Computed values

- (NH4)2SnCl6 (Fm-3m): r2SCAN+rVV10 per-atom electron population of the occupied Sn(5p) states 1.1, centre of gravity of the occupied Sn 5p states with respect to the top of the valence band -3.12 eV, per-atom electron population of the occupied Cl(3p) states 5.5, centre of gravity of the occupied Cl 3p states with respect to the top of the valence band -1.31 eV
- Y3Fe2Al3O12 (Ia-3d): r2SCAN+U per-atom electron population of the occupied O(2p) states 5.1, centre of gravity of the occupied O 2p states with respect to the top of the valence band -2.36 eV